Task: estimate the r²SCAN result for K3Sm(BO3)2 (#62).
Answer: b-axis hole mass m_h,b 1.6 m_0 and c-axis hole effective mass 42 m_0

Task: estimate the HSE result for CN5H4Cl (#9).
Answer: calculated largest spacing between adjacent energy levels near the Fermi level 5.216 eV and calculated HOMO-LUMO gap 5.216 eV